Simulation summary

AM05 gives the (100) face of Ruddlesden–Popper TiLaNaO4 (film 5.6 angstroms in thickness) a surface electron affinity χ of 1.9 eV.
r²SCAN+rVV10 gives the (001) face of MoZnTeO6 (space group P2_12_12, no. 18) (terminated by 2 O over Mo, from the bulk band edges) a surface electron affinity χ of 4.9 eV.
HSE06 predicts that the (001) face of HfMnCa2O6 (space group P2_1/c, no. 14) (terminated by 2 O over MnHf, from the bulk band edges) has a surface electron affinity χ of 3.5 eV.
r²SCAN+rVV10 gives the (100) face of Sn2AgYSe4 (space group P2/m, no. 10) (terminated by a half layer of AgSn over 2 Se, from the bulk band edges) a surface electron affinity χ of 3.3 eV.
r²SCAN+rVV10 predicts that the (11-1) face of GaCuTeSe (space group Cc, no. 9) (terminated by Cu over Se, from the bulk band edges) has a surface electron affinity χ of 4.3 eV.
r2SCAN gives the (130) face of Ca4N2S (space group Cmcm, no. 63) (terminated by CaS over 2 Ca, from the bulk band edges) a surface electron affinity χ of 1.8 eV.
r2SCAN predicts that the (100) face of NbBa2Li3N4 (space group C2/c, no. 15) (terminated by Li over Ba, from the bulk band edges) has a surface electron affinity χ of -0.1 eV.
HSE06 predicts that the (101) face of Ti4Sr3BaO12 (space group P4/mmm, no. 123) (terminated by a half layer of SrO over TiO2, SrO, TiO2 and BaO, from the bulk band edges) has a surface electron affinity χ of 2.4 eV.
r2SCAN gives the (001) face of Ti2CuLa5O7S5 (space group Pnma, no. 62) (terminated by S over a half layer of La, LaS and O, from the bulk band edges) a surface electron affinity χ of 3.4 eV.
HSE06 gives the (131) face of Sc2S3 (scandium sesquisulfide) (space group C2/m, no. 12) (terminated by Sc2S3 over Sc2S3, from the bulk band edges) a surface electron affinity χ of 4.2 eV.
HSE06 predicts that the (10-11) face of Cr2(CN2)3 (chromium carbodiimide) (space group R-3c, no. 167) (terminated by N over CN, from the bulk band edges) has a surface electron affinity χ of 4.3 eV.
PBEsol predicts that the (11-20) face of CdMgSTe (space group R3m, no. 160) (film 4.3 angstroms in thickness) has a surface electron affinity χ of 3.4 eV.
HSE06 predicts that the (10-11) face of Ru3Hf2Sb2 (space group R3m, no. 160) (terminated by Hf over Ru, Sb, Ru, Hf and Ru, from the bulk band edges) has a surface electron affinity χ of 2.2 eV.
TM gives an atomically thin sheet of BiSc2SbTe6 (space group Pm, no. 6) (number of layers: 1) (remark: doubtful) a surface electron affinity χ of 3.4 eV.
HSE06 predicts that the (20-1) face of Ga2Ag2TeS3 (space group C2, no. 5) (terminated by S over Ga, from the bulk band edges) has a surface electron affinity χ of 4.3 eV.
HSE06 predicts that the (001) face of weberite-type NbGd3O7 (space group Cmcm, no. 63) (terminated by Gd2O3 over 2 O, from the bulk band edges) has a surface electron affinity χ of 0.8 eV.